Calculated properties

compound & symmetry & method & reflectance (λ = 450 nm) [%] & reflectance (λ = 550 nm) [%] & reflectance (λ = 633 nm) [%] & reflectance (λ = 650 nm) [%] \\
\hline
Sr2Pt4ZnIn3 & P-4m2 & r²SCAN & 48 & 63 & 67 & 67 \\
LaRh4In & F-43m & r²SCAN & 59 & 66 & 64 & 65 \\